NaYTl2 [P4/mmm, tetragonal]; DFT-r2SCAN; mean atomic volume: 26.5 Å³/atom
CsY2CuTe4 [Cmcm, orthorhombic]; DFT-HSE06; calculated minimum direct band gap: 1.53 eV